O5 Ru1 W1 (space group Pmma), (100) face, film 3.8 angstroms in thickness by PBEsol+DMFT => electronic specific-heat coefficient γ 13.853 mJ/(mol K²)
Y4CoCuS2 (space group Amm2), -3% biaxial strain in the (001) plane by PBEsol+DMFT => electronic specific-heat coefficient γ 15.576 mJ/(mol K²)